DFT results

tetragonal yttrium dicarbide by DFT (r2SCAN) → C11 189 GPa, C12 82.7 GPa, C13 25.6 GPa, C33 481 GPa, C44 11.6 GPa, C66 84.4 GPa
Sr2AgAu3 (Cm) by DFT (r2SCAN) → C44 21.6 GPa, C55 25.1 GPa, C66 20.5 GPa, C15 10.8 GPa, C25 19.2 GPa, C35 6.4 GPa
monoclinic ordered Mg₀.₅Cd₀.₅S (C2/m) by DFT (r2SCAN) → C44 45.1 GPa, C55 45.2 GPa, C66 45.4 GPa, C15 -0.2 GPa, C25 0.4 GPa, C35 -1.4 GPa
monoclinic Bi₂FeO(SeO₃)₂Cl₃ (P2₁/m) by r2SCAN+U+rVV10 → C46 -0.6 GPa
tetragonal Sc₂TiAuO (P4/mmm) by DFT (r2SCAN) → C11 252 GPa, C12 75.0 GPa, C13 84.1 GPa, C33 254 GPa, C44 65.2 GPa, C66 89.6 GPa
monoclinic Ta₂WSe₆ (C2/m) by r2SCAN+rVV10 → C46 18.4 GPa
cubic CaMn₃Sn₄O₁₂ (Im3̄) by r2SCAN+U → C11 320 GPa, C12 119 GPa, C44 81.3 GPa
C14H20N2O (P-1) by r2SCAN+rVV10 → C11 19.5 GPa, C12 11.1 GPa, C13 7.8 GPa, C22 25.6 GPa, C23 9.4 GPa, C33 17.3 GPa
GeSeF (C2/m) by r2SCAN+rVV10 → C11 26.5 GPa, C12 3.7 GPa, C13 4.6 GPa, C22 108 GPa, C23 11.6 GPa, C33 20.4 GPa
monoclinic ZrAsO₄ (Cm) by DFT (r2SCAN) → C11 132 GPa, C12 39.9 GPa, C13 33.4 GPa, C22 227 GPa, C23 40.4 GPa, C33 116 GPa
BaCu(SeO4)2 (P-1) by DFT (r2SCAN) → C11 134 GPa, C12 38.2 GPa, C13 40.5 GPa, C22 85.6 GPa, C23 31.1 GPa, C33 59.1 GPa
rhombohedral SrNiCuGe (R3m) by DFT (r2SCAN) → C11 175 GPa, C12 66.2 GPa, C13 23.6 GPa, C33 111 GPa, C44 14.3 GPa, C14 0.6 GPa
monoclinic MgCo₂V₂O₈ (C2/m) by r2SCAN+U → C46 5.2 GPa
Sr3CaPd8 (R3m) by DFT (r2SCAN) → C11 146 GPa, C12 70.7 GPa, C13 64.6 GPa, C33 153 GPa, C44 31.9 GPa, C14 -8.1 GPa
monoclinic ordered GeTe₀.₈Se₀.₂ (C2/m) by r2SCAN+rVV10 → C46 -21.0 GPa
monoclinic SrZnF₄ (P2₁/c) by DFT (r2SCAN) → C46 -5.7 GPa
hexagonal YbRhSn (P6̄2m) by DFT (r2SCAN) → C11 143 GPa, C12 91.2 GPa, C13 85.7 GPa, C33 114 GPa, C44 50.5 GPa
orthorhombic MoRuB (Pnma) by DFT (r2SCAN) → C11 423 GPa, C12 222 GPa, C13 198 GPa, C22 454 GPa, C23 228 GPa, C33 602 GPa
monoclinic InSb₃Te₆ (P2₁/m) by r2SCAN+rVV10 → C46 -5.1 GPa
monoclinic VP₂O₇ (C2/c) by r2SCAN+U → C46 5.1 GPa
monoclinic As₂Te₅ (C2/m) by r2SCAN+rVV10 → C11 43.7 GPa, C12 19.7 GPa, C13 14.3 GPa, C22 90.5 GPa, C23 24.0 GPa, C33 21.4 GPa
triclinic YPSe₂S₂ (P1̄) by r2SCAN+rVV10 → C45 0.5 GPa, C46 -2.9 GPa, C56 1.9 GPa
triclinic La₄Mn₃TiO₁₂ (P1̄) by r2SCAN+U → C45 0.7 GPa, C46 -1.0 GPa, C56 3.4 GPa
orthorhombic LaY₂Mg₃Ir₂Pt (Amm2) by DFT (r2SCAN) → C11 126 GPa, C12 74.3 GPa, C13 80.2 GPa, C22 134 GPa, C23 64.1 GPa, C33 124 GPa
orthorhombic FeZn₅ (Cmmm) by DFT (r2SCAN) → C44 77.3 GPa, C55 68.4 GPa, C66 74.8 GPa
hexagonal Y₃Pd₂AgIn₃ (P6̄2m) by DFT (r2SCAN) → C11 144 GPa, C12 56.1 GPa, C13 75.4 GPa, C33 101 GPa, C44 50.8 GPa
Y6PtSe3S2 (C2/m) by DFT (r2SCAN) → C44 71.1 GPa, C55 38.9 GPa, C66 35.4 GPa, C15 15.4 GPa, C25 -9.7 GPa, C35 -6.4 GPa
RuGe (Pm-3m) by DFT (r2SCAN) → C11 436 GPa, C12 133 GPa, C44 50.8 GPa
triclinic C₂₄H₂₂Br₆N₄O₂Pt (P1̄) by r2SCAN+rVV10 → C11 16.8 GPa, C12 10.1 GPa, C13 12.5 GPa, C22 35.7 GPa, C23 13.5 GPa, C33 22.6 GPa
triclinic C₁₀H₆N₂O₂ (P1̄) by r2SCAN+rVV10 → C44 6.7 GPa, C55 9.5 GPa, C66 6.0 GPa, C14 0.3 GPa, C15 0.3 GPa, C16 -0.3 GPa
orthorhombic MnRuIr₄ (Pmmm) by DFT (r2SCAN) → C11 626 GPa, C12 199 GPa, C13 118 GPa, C22 505 GPa, C23 214 GPa, C33 573 GPa
monoclinic LaGaSe₂ (Cm) by r2SCAN+rVV10 → C44 39.9 GPa, C55 35.9 GPa, C66 51.6 GPa, C15 0.7 GPa, C25 0.9 GPa, C35 -1.4 GPa